| crystal | space group | system | method | result |
|---|---|---|---|---|
| CdHgS2 | P3m1 | +1.2% biaxial strain in the (0001) plane | Stillinger-Weber (force field) | energy relative to the unstrained cell 2.775 meV/atom; mean in-plane stress, positive in tension 1.465 GPa |
| Ruddlesden-Popper Ba2SnO4 | I4/mmm | +2% uniaxial strain along [110], other dimensions held | r²SCAN | energy relative to the unstrained cell 3.803 meV/atom; uniaxial stress, positive in tension 3.614 GPa |
| Cu₄Zr₂Te₅S | Cm | under biaxial strain of +4.5% in the (001) plane | r²SCAN | energy relative to the unstrained cell 26.78 meV/atom; mean in-plane stress, positive in tension 3.712 GPa |
| Ru9Ni | P-6m2 | -3.6% biaxial strain in the (0001) plane, other dimensions held | GFN1-xTB (tight binding) | energy relative to the unstrained cell 61.89 meV/atom; mean in-plane stress, positive in tension -22.64 GPa |
| HgZn7S6Te2 | P3m1 | +3% biaxial strain in the (0001) plane, other dimensions held | Stillinger-Weber (force field) | energy relative to the unstrained cell 30.20 meV/atom; mean in-plane stress, positive in tension 6.459 GPa |
| wurtzite-derived Mg₂PN₃ | - | under biaxial strain of -1% in the (100) plane | PET-OMat-S (machine-learned potential) | energy relative to the unstrained cell 1.853 meV/atom; mean in-plane stress, positive in tension -2.585 GPa |
| Ni₅Al | Cmmm | -1.5% [001] uniaxial strain | EAM (force field) | energy relative to the unstrained cell 0.570 meV/atom; uniaxial stress, positive in tension -0.944 GPa |
| Cu₂HfTe₃ | C2/m | -2.4% [100] uniaxial strain | SevenNet-0 (machine-learned potential) | energy relative to the unstrained cell 2.050 meV/atom; uniaxial stress, positive in tension -1.073 GPa |